Calculated properties

r2SCAN run on AuCu2Pt (P4/mmm) finished: enthalpy of formation = -0.13 eV atom⁻¹
r2SCAN run on PdBiS (P213) finished: G = 32.7 GPa, Young's modulus of elasticity = 87.6 GPa, Poisson coefficient = 0.34, calculated density = 9.03 g/cm3, bulk modulus = 91.1 GPa, universal elastic anisotropy (AU) = 0.14
HSE06 run on elpasolite Rb2NaYF6 (Fm-3m), (111) surface, ending in half a plane of Na over RbF3, from the bulk band edges finished: surface electron affinity (EA) = -0.77 eV
PBEsol run on Ir3ZrMg2 (Cmmm) finished: average volume per atom = 15.6 A^3/atom
r2SCAN run on GaCd2Ca3 (P-3m1) finished: electronic density of states at the Fermi level N(EF) = 0.51 per eV per atom
MACE-MPA-0 (machine-learned potential) run on CoAg2Ru2 (R3m) finished: average volume per atom = 14.9 A^3/atom
r2SCAN+rVV10 run on PbTe(111) (Fm-3m)/MoSe2(0001) (P63/mmc) junction finished: ideal work of separation = 0.297 J m⁻², shortest distance across the interface = 3.30 angstrom, interface dipole = -0.427 eV
r2SCAN+rVV10 run on C8H11FeO5 (P21/m) finished: Fe-site Vzz = -4.65 ×10²¹ V/m², asymmetry parameter of the electric field gradient at Fe = 0.81
r2SCAN run on AuCuPd (Cmcm) finished: unscreened intraband plasma energy = 6.54 eV, lowest bare plasma energy over all polarisations = 6.16 eV, plasmonic figure of merit −ε′/ε″ at 633 nm = 0.45, solar absorptance αs (opaque) = 34 %, light transmittance τv of a 10 nm layer = 27 %, hyperbolic spectral bandwidth Δ(ħω) = 0.00 eV
r2SCAN run on HfTaSb (I4/mmm) finished: G = 41.6 GPa, Young's modulus of elasticity = 114 GPa, Poisson coefficient = 0.37, calculated density = 12.8 g/cm3, bulk modulus = 139 GPa, universal elastic anisotropy (AU) = 6.0
r2SCAN run on SrWN3 (P1) finished: average volume per atom = 14.4 A^3/atom
r2SCAN+rVV10 run on Mn2RhTe6 (P-31m) finished: Mn 3d electron count per atom (filled states) = 5.5, Mn 3d-band center vs. EF (occupied states) = -3.49 eV, Rh 4d electron count per atom (filled states) = 8.3, Rh 4d-band center vs. EF (occupied states) = -2.75 eV, Te 5s electron count per atom (filled states) = 1.9, Te 5s-band center vs. EF (occupied states) = -11.47 eV
r2SCAN run on Ga2Pt2ScY (P-3m1) finished: λ at the reflectance dip = 480 nm, reflectance at the dip minimum = 38 %
HSE06 run on Ge (germanium), S–H defect pair (S_Ge–H_i) (remark: at or just beyond a band edge in HSE06) finished: charge-state transition level (1+/1-) referenced to the VBM = 0.74 eV, charge-state transition level (1+/1-) under the CBM = 0.01 eV
r2SCAN run on Ag2MgSr (P63/mmc) finished: r2SCAN work of adhesion to Mg(0001) = 1.22 J m⁻², ratio of work of adhesion to work of cohesion for the interface with Mg(0001) (DFT-r2SCAN) = 0.998
r2SCAN run on VTiSi2As2 (P4mm) finished: Ti-site Vzz = -1.01 ×10²¹ V/m², asymmetry parameter of the electric field gradient at Ti = 0.00, absolute value of eQV_zz/h at the titanium nucleus = 6.01 MHz, highest Ti NQR frequency = 1.29 MHz, V-site Vzz = -3.62 ×10²¹ V/m², asymmetry parameter of the electric field gradient at V = 0.00